r2SCAN+rVV10 run on LiSrCuO3 (Amm2, orthorhombic) finished: density = 4.53 g/cm³, cohesive energy = 4.50 eV atom⁻¹, electronic density of states at the Fermi level N(E_F) = 0.336 per eV per atom
DFT-r2SCAN run on dimanganese phosphide (Pnma, orthorhombic) finished: density = 6.50 g/cm³, cohesive energy = 3.83 eV atom⁻¹, electronic density of states at the Fermi level N(E_F) = 0.249 per eV per atom [experiment: Mn2P (Fe2P type, P-62m): density 6.32 g/cm³]
r2SCAN+rVV10 run on LiSn2P2 (R-3m, rhombohedral) finished: density = 4.29 g/cm³, cohesive energy = 3.34 eV atom⁻¹, electronic density of states at the Fermi level N(E_F) = 0.198 per eV per atom
DFT-r2SCAN run on C49 titanium digermanide finished: density = 6.66 g/cm³, E_hull (compound itself excluded from the hull) = 38 meV/atom, cohesive energy = 4.54 eV atom⁻¹, electronic density of states at the Fermi level N(E_F) = 0.26 per eV per atom [experiment: TiGe2 (TiSi2 type, Fddd): density 6.69 g/cm³ (X-ray)]
DFT-r2SCAN run on beta-zinc diphosphide finished: density = 3.59 g/cm³, E_hull (compound itself excluded from the hull) = -121 meV/atom, cohesive energy = 3.08 eV atom⁻¹ [experiment: density 3.55 g/cm³ (β, monoclinic)]
r2SCAN+U run on RbMnBr3 (Cmcm) finished: density = 4.18 g/cm³ [experiment: RbMnBr3 (CsNiCl3 type, P63/mmc): density 3.98 g/cm³ (298 K, pycnometry)]
DFT-r2SCAN run on Sr2LaTa3O11 (Immm, orthorhombic) finished: density = 7.04 g/cm³, E_hull (compound itself excluded from the hull) = 24 meV/atom, cohesive energy = 7.06 eV atom⁻¹
DFT-PBEsol run on LaPd3Be (Pm-3m) finished: density = 9.12 g/cm³, electronic density of states at the Fermi level N(E_F) = 0.86 per eV per atom
DFT-PBE run on LiAuO2 (Pmna, orthorhombic) finished: density = 7.94 g/cm³, E_hull (compound itself excluded from the hull) = -73 meV/atom, cohesive energy = 3.64 eV atom⁻¹
DFT-r2SCAN run on Li8N2Te (I41md, tetragonal) finished: density = 2.68 g/cm³, cohesive energy = 2.90 eV atom⁻¹
DFT-r2SCAN run on U3BC2 (C2/m, monoclinic) finished: density = 14.82 g/cm³, E_hull (compound itself excluded from the hull) = 100 meV/atom, cohesive energy = 6.59 eV atom⁻¹, electronic density of states at the Fermi level N(E_F) = 0.91 per eV per atom
r2SCAN+rVV10 run on Ag2MnHfS4 (Pm) finished: density = 5.94 g/cm³, E_hull (compound itself excluded from the hull) = 33 meV/atom, cohesive energy = 4.56 eV atom⁻¹
DFT-r2SCAN run on TbRhSb (Pnma) finished: density = 9.99 g/cm³, E_hull (compound itself excluded from the hull) = -54 meV/atom, electronic density of states at the Fermi level N(E_F) = 0.47 per eV per atom
DFT-PBEsol run on fluorite-type CuAl2 (Fm-3m) finished: density = 4.171 g/cm³, ⟨d_NN⟩ = 2.477 angstrom, unit-cell edge length a = 5.720 angstrom, average of the 8 shortest interatomic distances from the Cu site = 2.477 angstrom [experiment: CuAl2 (I4/mcm): density 4.35 g/cm³]
DFT-r2SCAN run on W2FeCoSi2 (Ama2) finished: density = 12.14 g/cm³, cohesive energy = 6.06 eV atom⁻¹, electronic density of states at the Fermi level N(E_F) = 0.51 per eV per atom
r2SCAN+rVV10 run on AgHgSBr (Pmma) finished: density = 6.70 g/cm³, cohesive energy = 2.47 eV atom⁻¹ [experiment: AgHgSBr (orthorhombic): density 6.59 g/cm³ (X-ray density)]
DFT-r2SCAN run on L12 ZrPt3 (Pm-3m, cubic) finished: density = 17.27 g/cm³, E_hull (compound itself excluded from the hull) = 14 meV/atom, cohesive energy = 6.79 eV atom⁻¹, electronic density of states at the Fermi level N(E_F) = 0.11 per eV per atom
r2SCAN+U+rVV10 run on CoMoCl5 (C2221, orthorhombic) finished: density = 3.25 g/cm³, E_hull (compound itself excluded from the hull) = 113 meV/atom
DFT-r2SCAN run on potassium dimolybdate (P-1, triclinic) finished: density = 3.61 g/cm³, E_hull (compound itself excluded from the hull) = -20 meV/atom, cohesive energy = 5.24 eV atom⁻¹
DFT-PBE run on MgCo2Ga5 (Pnnm, orthorhombic) finished: density = 6.32 g/cm³, E_hull (compound itself excluded from the hull) = -11 meV/atom, cohesive energy = 3.36 eV atom⁻¹, electronic density of states at the Fermi level N(E_F) = 0.45 per eV per atom
DFT-PBE run on ordered Cs0.5Rb1.5ZnO2 (Cm, monoclinic) finished: density = 4.64 g/cm³, E_hull (compound itself excluded from the hull) = 42 meV/atom, cohesive energy = 3.00 eV atom⁻¹
DFT-r2SCAN run on C15 CsBi2 finished: density = 7.81 g/cm³, cohesive energy = 2.10 eV atom⁻¹, electronic density of states at the Fermi level N(E_F) = 0.44 per eV per atom
PBE+U run on Cr2O3F (Pmc21, orthorhombic) finished: density = 4.24 g/cm³, electronic density of states at the Fermi level N(E_F) = 0.09 per eV per atom
DFT (LDA) run on NbMn6P4 (P-6m2, hexagonal) finished: density = 7.39 g/cm³, electronic density of states at the Fermi level N(E_F) = 1.03 per eV per atom
DFT-r2SCAN run on RbOH (P4mm) finished: density = 3.71 g/cm³, E_hull (compound itself excluded from the hull) = 50 meV/atom, cohesive energy = 3.33 eV atom⁻¹ [experiment: RbOH (orthorhombic): density 3.2 g/cm³ (298 K)]
r2SCAN+U run on NiCo2TeO6 (R3) finished: density = 6.21 g/cm³, E_hull (compound itself excluded from the hull) = -7 meV/atom
DFT-PBEsol run on La4MnFeCo2Si4 (I-42m) finished: density = 6.473 g/cm³, ⟨d_NN⟩ = 2.538 angstrom, unit-cell edge length a = 5.695 angstrom, c = 14.18 angstrom, avg. distance from Mn to its 4 NNs = 2.315 angstrom, avg. distance from Fe to its 4 NNs = 2.307 angstrom
DFT-PBEsol run on CaYPo2 (R-3m, rhombohedral) finished: density = 7.17 g/cm³, electronic density of states at the Fermi level N(E_F) = 0.46 per eV per atom
DFT-r2SCAN run on Sr2GaRuO6 (P4/mcc, tetragonal) finished: density = 6.17 g/cm³, cohesive energy = 5.25 eV atom⁻¹
r2SCAN+D4 run on bismuth oxyfluoride (Pnma, orthorhombic) finished: density = 9.39 g/cm³, E_hull (compound itself excluded from the hull) = 13 meV/atom [experiment: BiOF (zavaritskite, P4/nmm): density 9.21 g/cm³ (calculated from X-ray cell)]
r2SCAN+D4 run on (ICl3O)(Cl2) (Cm, monoclinic) finished: density = 2.62 g/cm³
r2SCAN+rVV10 run on Cs2PaTaTe6 (Fm-3m) finished: density = 6.46 g/cm³, E_hull (compound itself excluded from the hull) = 118 meV/atom, cohesive energy = 4.01 eV atom⁻¹, electronic density of states at the Fermi level N(E_F) = 0.43 per eV per atom